First-principles data

According to hybrid DFT (HSE06), the In₂S₂Se(001) surface (C2/c) (11.9 Å thick) has a conduction band minimum below the vacuum level of 5.0 eV.
According to r2SCAN+U, the 6H-perovskite Ba₃NiO₉Ru₂(101̄1) surface (top layer BaO, then half a layer of Ni and BaO, from the bulk band edges) has a conduction band minimum below the vacuum level of 2.5 eV.
According to DFT (r2SCAN), the (010) surface of Al2GeO5 (Cmcm) (ending in 2 O over 2 Al, from the bulk band edges) has a conduction band minimum below the vacuum level of 3.8 eV.
At the hybrid DFT (HSE06) level, a (010)-oriented surface of zirconium niobium oxide (ZrNbO₄) (C2/m) (top layer ZrNbO₄, then ZrNbO₄, from the bulk band edges) shows a conduction band minimum below the vacuum level of 3.4 eV.
At the DFT (PBEsol) level, a (100)-oriented surface of cadmium zinc telluride (Cd₄ZnTe₅) (I4̄) (15.2 Å thick) shows a conduction band minimum below the vacuum level of 4.3 eV.
According to HISS, a (112̄0)-oriented slab of barium aluminum tin hydride (BaAlSnH) (slab thickness of about 11 Å, surface indexed in the ordered cell) has a conduction band minimum below the vacuum level of 3.4 eV.
According to DFT (r2SCAN), the (10-1) surface of Lu6Ge4O17 (P2/c) (ending in O (out of LuO3) over O, Ge, Lu, 2 O, LuO2 (out of LuO3) and LuO, from the bulk band edges) has a conduction band minimum below the vacuum level of 3.1 eV.
At the hybrid DFT (HSE06) level, the chalcopyrite silver aluminium telluride(101) surface (top layer Ag, then Te, from the bulk band edges) shows a conduction band minimum below the vacuum level of 3.4 eV.
At the DFT (r2SCAN) level, the Ca₅N₆Si₂(111̄) surface (C2/m) (top layer Ca (out of CaN), then N (out of CaN) and Si, from the bulk band edges) shows a conduction band minimum below the vacuum level of 0.0 eV.
At the DFT (r2SCAN) level, the (001) surface of YRuO4 (P21/c) (ending in RuO over O, from the bulk band edges) shows a conduction band minimum below the vacuum level of 5.2 eV.
According to DFT (r2SCAN), the B₂C₂Ca(101) surface (I4/mcm) (top layer B, then C, from the bulk band edges) has a conduction band minimum below the vacuum level of 3.7 eV.
At the hybrid DFT (HSE06) level, a (0001)-oriented surface of lead bismuth telluride (PbBi₄Te₇) (P3̄m1) (top layer Te, then Bi, Te and Bi, from the bulk band edges) shows a conduction band minimum below the vacuum level of 4.4 eV.
At the hybrid DFT (HSE06) level, the (100) surface of CrThS3 (Pnma) (ending in 2 S over Th and S, from the bulk band edges) shows a conduction band minimum below the vacuum level of 3.1 eV.
According to DFT (r2SCAN), a (101)-oriented surface of danburite (B₂CaO₈Si₂) (top layer 2 O, then Ca, from the bulk band edges) has a conduction band minimum below the vacuum level of 1.1 eV.
At the HSE12 level, the Br₂Sr₂Te(112̄0) surface (P3̄m1) (9.5 Å thick) shows a conduction band minimum below the vacuum level of 1.9 eV.
According to r2SCAN+U, a (101)-oriented surface of lithium calcium uranium fluoride (LiCaUF₈) (I4̄) (top layer F, then F and CaF, from the bulk band edges) has a conduction band minimum below the vacuum level of 5.4 eV.
According to DFT (r2SCAN), a (12̄1)-oriented surface of copper magnesium oxide (Cu₂Mg₇O₉) (P1̄) (top layer 2 O, then Cu₂Mg₇O₅, from the bulk band edges) has a conduction band minimum below the vacuum level of 3.3 eV.
According to r2SCAN+rVV10, a (112̄0)-oriented surface of mercury zinc sulfide (HgZn₃S₄) (P3m1) (7.7 Å thick) has a conduction band minimum below the vacuum level of 4.1 eV.
In experiments on PdSe2 (Pbca), the surface electron affinity is 4.35 eV (nanostructure, 10.5 nm thick nanosheet). At the HSE06+D3(BJ) level, a 2D slab of 1T-palladium diselenide (number of layers: 1) shows a conduction band minimum below the vacuum level of 4.7 eV.
According to hybrid DFT (HSE06), the AsLa₂O₂SbZn₂(100) surface (P4mm) (top layer LaZnAsO, then LaZnSbO, from the bulk band edges) has a conduction band minimum below the vacuum level of 2.5 eV.
At the DFT (r2SCAN) level, the (100) surface of CaScO(AsO4) (C2/c) (ending in O over O and CaScOAs, from the bulk band edges) shows a conduction band minimum below the vacuum level of 3.1 eV.
According to r2SCAN+rVV10, the AsBBaS₄(001) surface (Pnma) (top layer Ba, then 2 S, from the bulk band edges) has a conduction band minimum below the vacuum level of 2.3 eV.
According to DFT (r2SCAN), a (010)-oriented surface of barium calcium silicide (BaCaSi) (Pnma) (10.0 Å thick) has a conduction band minimum below the vacuum level of 2.1 eV.
At the hybrid DFT (HSE06) level, the (102) surface of juangodoyite Na2Cu(CO3)2 (P21/c) (ending in NaO over O, from the bulk band edges) shows a conduction band minimum below the vacuum level of 3.5 eV.
According to hybrid DFT (HSE06), a (101̄0)-oriented surface of potassium sodium thorium fluoride (KNaThF₆) (P3̄) (top layer half a layer of Na, then F, from the bulk band edges) has a conduction band minimum below the vacuum level of -0.3 eV.
According to hybrid DFT (HSE06), the intermetallic ScRhZn₄(110) surface (F4̄3m) (top layer 2 Zn, then ScRhZn₂, from the bulk band edges) has a conduction band minimum below the vacuum level of 3.1 eV.
At the HISS level, the (010) surface of Pb5HgTe6 (C2/m) (20.3 Å film) shows a conduction band minimum below the vacuum level of 4.4 eV.
According to DFT (r2SCAN), the (001) surface of Ba3GeO5 (P4/ncc) (ending in half a plane of Ba over O, from the bulk band edges) has a conduction band minimum below the vacuum level of -1.9 eV.
At the DFT (r2SCAN) level, a (100)-oriented surface of cesium beryllium fluoride (CsBeF₃) (P2₁2₁2₁) (9.6 Å thick) shows a conduction band minimum below the vacuum level of 0.3 eV.
As measured, ZnSe (F-43m) has a surface electron affinity of 4.09 eV (approximate value). According to hybrid DFT (HSE06), the 6H-zinc(II) selenide(101̄0) surface (top layer ZnSe, then ZnSe, from the bulk band edges) has a conduction band minimum below the vacuum level of 4.1 eV.
At the hybrid DFT (HSE06) level, the AgLaSTe(101̄7) surface (R3̄m) (top layer S, then Te, from the bulk band edges) shows a conduction band minimum below the vacuum level of 3.2 eV.
At the DFT (r2SCAN) level, the (010) surface of NbCrTe5 (P21/m) (5.7 Å film) shows a conduction band minimum below the vacuum level of 4.4 eV.